r2SCAN+rVV10 run on magnesium hafnium nitride MgHf3N4 [I4/mmm] finished: volume = 11 Å³ per atom
r2SCAN with HSE06 band edges run on BaZn2(PO4)2 [P21/c], Li_Zn, 4e Wyckoff site, (x, y, z) = (0.43, 0.07, 0.71) (remark: further charges may be stable) finished: emission width at 300 K (electron capture at charge 0) = 0.82 eV
r2SCAN+rVV10 run on Ba3TeS2 [P-3m1], (10-10)-oriented surface, Ba (out of BaS) termination above S (out of BaS) and BaTe, from the bulk band edges finished: surface ionization energy = 2.5 eV
r2SCAN+rVV10 run on amorphous Zn0.57Mg0.2Ga0.14Al0.09Ox (remark: a learned potential made the glass) finished: harmonic heat capacity (500 K) = 0.657 J/(g K), harmonic heat capacity (600 K) = 0.678 J/(g K)
rev-vdW-DF2 run on zirconium platinum silicide Zr6PtSi2 [P-62m] finished: density of states within about 0.2 eV of the Fermi level = 1.021 states/eV per atom
r2SCAN run on TaTc [Pm-3m] finished: elastic constant (C11) = 536 GPa, elastic constant (C12) = 143 GPa, elastic constant (C44) = 115 GPa
r2SCAN run on strontium cadmium iridium oxide Sr2CdIrO6 [C2/m] finished: electron density of states mass = 3.5 m_e, effective density of conduction states at 300 K = 1.7e+20 per cm³, distance to the next conduction band of its spin = 0.06 eV, hole mass = 2.2 m_e, hole density of states mass = 2.0 m_e, effective density of valence states at 300 K = 7.3e+19 per cm³
HSE06 run on strontium zinc tin selenide Sr2ZnSnSe5 [Cmc21] finished: theoretical band gap = 0.6 eV